| crystal | symmetry | system | method | remark | result |
|---|---|---|---|---|---|
| ordered Ba$_{0.5}$Ca$_{0.5}$Ga$_{2}$O$_{4}$ | Imm2, orthorhombic | at 10 GPa | r²SCAN+D3(BJ)-ATM | - | mean electronic dielectric constant ε$_{∞}$ 3.384; directionally averaged long-wavelength refractive index 1.839 |
| Cd$_{4}$BeTe$_{5}$ | R3m, rhombohedral | +2% uniaxial strain along [0001], other dimensions held | PBEsol | doubtful | mean electronic dielectric constant ε$_{∞}$ 8.764; directionally averaged long-wavelength refractive index 2.961 |
| Ag$_{2}$HgBr$_{2}$I$_{2}$ | P1, triclinic | +0.75% biaxial strain in the (010) plane | PBEsol | doubtful | mean electronic dielectric constant ε$_{∞}$ 5.461; directionally averaged long-wavelength refractive index 2.337 |
| MgBe$_{3}$Se$_{4}$ | P6$_{3}$mc, hexagonal | - | PBEsol | - | mean electronic dielectric constant ε$_{∞}$ 5.797; lattice thermal conductivity at 300 K, averaged over x, y and z 20.67 W/mK; lattice thermal conductivity perpendicular to the c axis at 300 K 19.45 W/mK; c-axis lattice thermal conductivity at 300 K 23.13 W/mK; average lattice thermal conductivity of the isotopically pure crystal at 300 K 23.02 W/mK; directionally averaged long-wavelength refractive index 2.408 |